First-principles data

We ran r2SCAN+rVV10 on trigonal Ge₃Te₂Se [No. 156] (600 K) and found that its wavenumber below which vibrational modes carry 50% of the heat current is 50 cm⁻¹ and its wavenumber below which vibrational modes carry 90% of the heat current is 112 cm⁻¹.
We ran r2SCAN+rVV10 on TlFeSe2 [C2/m] (at 300 K) and found that its wavenumber below which vibrational modes carry 50% of the heat current is 98 cm⁻¹ and its wavenumber below which vibrational modes carry 90% of the heat current is 262 cm⁻¹.
When orthorhombic Au₂BaP₄ [No. 70] (300 K) is calculated with r²SCAN, the wavenumber below which vibrational modes carry 50% of the heat current is 104 cm⁻¹ and the wavenumber below which vibrational modes carry 90% of the heat current is 230 cm⁻¹.
When MgSO4 [Pnma] (at 300 K) is calculated with r²SCAN, the wavenumber below which vibrational modes carry 50% of the heat current is 67 cm⁻¹ and the wavenumber below which vibrational modes carry 90% of the heat current is 177 cm⁻¹.
When monoclinic disodium tellurite [No. 14] (300 K) is calculated with r²SCAN, the wavenumber below which vibrational modes carry 50% of the heat current is 47 cm⁻¹ and the wavenumber below which vibrational modes carry 90% of the heat current is 103 cm⁻¹.
We ran r2SCAN+rVV10 on hexagonal MnNa₆Se₄ [No. 186] (300 K) and found that its wavenumber below which vibrational modes carry 50% of the heat current is 32 cm⁻¹ and its wavenumber below which vibrational modes carry 90% of the heat current is 84 cm⁻¹.
When monoclinic double perovskite NbYbSr₂O₆ (300 K) is calculated with r²SCAN, the wavenumber below which vibrational modes carry 50% of the heat current is 59 cm⁻¹ and the wavenumber below which vibrational modes carry 90% of the heat current is 157 cm⁻¹.
When hexagonal thallium(I) arsenate [No. 173] (300 K) is calculated with r²SCAN, the wavenumber below which vibrational modes carry 50% of the heat current is 17 cm⁻¹ and the wavenumber below which vibrational modes carry 90% of the heat current is 108 cm⁻¹.
We ran r2SCAN+U on tetragonal Ni₂La₂O₅ [No. 84] (300 K) and found that its wavenumber below which vibrational modes carry 50% of the heat current is 58 cm⁻¹ and its wavenumber below which vibrational modes carry 90% of the heat current is 228 cm⁻¹.
We ran r²SCAN on matlockite-type neodymium oxychloride (600 K) and found that its wavenumber below which vibrational modes carry 50% of the heat current is 85 cm⁻¹ and its wavenumber below which vibrational modes carry 90% of the heat current is 415 cm⁻¹.
When rhombohedral InCuF₆ [No. 148] (300 K) is calculated with r²SCAN, the wavenumber below which vibrational modes carry 50% of the heat current is 52 cm⁻¹ and the wavenumber below which vibrational modes carry 90% of the heat current is 135 cm⁻¹.
When Dy3NiGaSe7 [P63] (at 600 K) is calculated with r²SCAN, the wavenumber below which vibrational modes carry 50% of the heat current is 28 cm⁻¹ and the wavenumber below which vibrational modes carry 90% of the heat current is 72 cm⁻¹.